Computed values

Calculations on SnGa2MgN4 [#121] with r2SCAN+D3(BJ)-ATM yield a unit cell volume of 199.9 Å³ and a number of formula units Z of 2.

Calculations on Mo2Nb3Si3 [#193] with DFT-r2SCAN yield a unit cell volume of 246.4 Å³, a number of atoms in the cell of 16 and a volume per atom of 15.40 Å³.

With r2SCAN+rVV10, we obtain for Bi2PtCs2 [#63] a unit cell volume of 880.6 Å³ and a number of atoms in the cell of 20.

With r2SCAN+D3(BJ), we obtain for CHN5O3 [Cc] a unit cell volume (40 atoms) of 435.9 Å³ and a volume per atom of 10.90 Å³.